Simulation summary

According to DFT (r2SCAN), Ta2V3C4 (C2/m) has a calculated energy gap of 0.00 eV. At the r²SCAN with HSE06 band edges level, nitrogen replacing sulfur in CuNdS2 (#14) (4e site (0.09, 0.73, 0.5)) (remark: 4f levels left out) shows an ε(0/−) − E_v of 0.03 eV and an E_c − ε(0/−) of 2.04 eV. According to DFT (r2SCAN), YAuZn2Al (Imm2) has an Y 4d partial density of states at the Fermi level per eV per Y atom of 0.92, an Au 5d partial density of states at the Fermi level per eV per Au atom of 0.085, a Zn 3d partial density of states at the Fermi level per eV per Zn atom of 0.012 and an Al 3p partial density of states at the Fermi level per eV per Al atom of 0.51. At the r²SCAN+U level, Fe3NiLa4O12 (#2) shows an elastic modulus c44 of 87.0 GPa, an elastic modulus c55 of 86.6 GPa, an elastic modulus c66 of 68.2 GPa, an elastic modulus c14 of 1.2 GPa, an elastic modulus c15 of -4.2 GPa and an elastic modulus c16 of -0.6 GPa. According to DFT (r2SCAN), ReNa3F8 (#139) has a formation energy from the elements of -2.72 eV/atom. According to DFT (LDA), Co2Ca2BSi (#71) (-3% (100) biaxial strain) has a mean density of states in a window of roughly ±0.2 eV centred on E_F of 0.462 states/eV per atom and a ⟨σ_∥⟩ (tension positive) of -5.021 GPa. At the DFT (LDA) level, Sn2CdPbSe3S (#8) (remark: doubtful: the cell and its end members may not have kept one structure) shows an enthalpy of mixing ΔH_mix from the C2/m end members PbCdSn2Se4 and PbCdSn2S4 of 2.899 meV atom⁻¹. According to DFT (r2SCAN), the (140) surface of Li2Nd3In4 (Amm2) has a surface energy σ of 1.00 J m⁻². At the hybrid DFT (HSE06) level, chromium replacing germanium in α-quartz GeO2 shows a ZPL energy for electron capture by the +1 charge state of 3.48 eV, a d_FC (electron capture, initial charge state +1) of 1.04 eV, a mean phonon energy E_ph for capture of an electron by the +1 charge state of 109 meV, a lower limit of the Huang-Rhys parameter for electron capture at q = +1 of 9.5, a classical electron capture barrier for charge state +1 of 1.43 eV and a vertical emission energy for radiative electron capture by the +1 state of 2.44 eV. At the PET-OMAD-S (machine-learned potential) level, Ti4SnC2Se (P-6m2) (at 5 GPa) shows a volume of 13.4 Å³/atom. At the r²SCAN+rVV10 level, AcSeS (P21/c) shows a VBM-referenced center of mass of the occupied S 3p partial DOS of -2.83 eV. According to DFT (r2SCAN), Al5InP2As4 (#8) has a mean As-site bond distance (CN = 4) of 2.477 Å. At the DFT (r2SCAN) level, AuPt2Ti2 (#127) shows a volume of 16.4 Å³/atom. According to hybrid DFT (HSE06), Sb4Te2S (#166) has a calculated energy gap of 0.00 eV. At the r²SCAN+U level, In2FeBiO6 (#146) shows a net magnetization of 0.00 μB/atom. According to DFT (PBEsol), ordered W0.25Mo0.75N (#156) has a lattice parameter along the a axis of 2.914 Å, a length of lattice vector c of 12.53 Å, a density ρ of 9.511 g/cm3 and a mean nearest-neighbour (NN) spacing of 1.975 Å.